formula, symmetry, method, Hf 5d orbital occupancy per atom, occupied Hf 5d band center relative to the Fermi level [eV], Ti 3d orbital occupancy per atom, occupied Ti 3d band center relative to the Fermi level [eV], Pd 4d orbital occupancy per atom, occupied Pd 4d band center relative to the Fermi level [eV]
monoclinic HfTi2Pd4As4, Pm, r2SCAN meta-GGA, 3.1, -3.18, 2.9, -2.26, 9.2, -3.76